Simulation summary

- InAlN2 [R3m], -0.8% biaxial strain in the (0001) plane: DFT (PBEsol) lattice constant a 3.275 Å, lattice constant c 16.46 Å, density 5.534 g/cm³, mean distance to the nearest neighbour 1.946 Å, shortest distance from N to its first shell of neighbours 1.859 Å, longest distance from N to its first shell of neighbours 2.171 Å
- molybdenum rhenium sulfide (MoReS4) [Pm]: PBE+D3(BJ) lattice constant a 5.464 Å, lattice constant b 3.114 Å, lattice constant c 6.271 Å, density 6.672 g/cm³, mean distance to the nearest neighbour 2.386 Å, β of the conventional cell 106.8 °